DFT results

EAM (force field) run on TaTi5WCo5 in Imm2, #44 finished: compression modulus = 136 GPa
r²SCAN run on CsCo2P2 in I4/mmm finished: electron occupation of the 5p subshell per cesium atom = 5.9, centre of gravity of the occupied Cs 5p states with respect to the Fermi energy = -9.94 eV, electron occupation of the 3d subshell per cobalt atom = 8.0, centre of gravity of the occupied Co 3d states with respect to the Fermi energy = -2.59 eV, electron occupation of the 3p subshell per phosphorus atom = 3.8, centre of gravity of the occupied P 3p states with respect to the Fermi energy = -4.20 eV